With r²SCAN, we obtain for Ca on GaN(10-10) an interfacial energy σ of -0.25 J/m2. With r²SCAN, we obtain for Zn9Li (P4/mmm) a lowest zone-centre optic mode frequency (negative when imaginary) of 25.64 cm^-1. Calculations on Ba2CuTaS5 (Cmc2_1) with r²SCAN yield a mean Ba Bader volume of 25.6 Å3, a mean Cu Bader volume of 13.2 Å3, a mean Ta Bader volume of 12.7 Å3 and a mean S Bader volume of 27.8 Å3. With BEEF-vdW, we obtain for BeH2 (beryllium dihydride) (I-42d) (under uniaxial strain of -3.6% in the [100] direction) a calculated band-gap energy of 5.5 eV. With RPBE, we obtain for hcp yttrium a total magnetic moment per atom of 0.0 μB per atom. Calculations on CsUO3Br (P2_1/m) with r2SCAN+rVV10 yield an electron effective mass along b of 7.2 m₀. With r²SCAN, we obtain for LaPt2Ga (P6_3/mmc) a density of states at the Fermi level with spin-orbit coupling of 0.43 per eV per atom. Calculations on K2RhH2F8 (P2_1/c) with r²SCAN yield an effective mass of electrons of 34.00 m₀. With r²SCAN, we obtain for CaAg2Ga3 (P6/mmm) (on the lattice of CaPd2Ga3) a calculated band-gap energy of 0.0 eV. With r²SCAN, we obtain for SrSO3 (strontium sulphite) (Pnma) a B/G ratio of 1.76, a longitudinal wave velocity of 5.28 km/s, a transverse speed of sound of 3.00 km/s, an average sound velocity of 3.34 km/s, a Debye temperature of 411 K and a κ_min of 1.1 W m-1 K-1. With r2SCAN with spin–orbit coupling, we obtain for Pb3P4O13 (P-1) a VB spin splitting of 0.00 meV, an α (VB spin splitting) of 0.00 eV Å, a conduction-band spin splitting of 0.00 meV and a conduction band spin splitting parameter αc of 0.00 eV Å. With WC, we obtain for CaSc2Au3 (P4/mmm) a heat of formation of -0.8 eV atom⁻¹.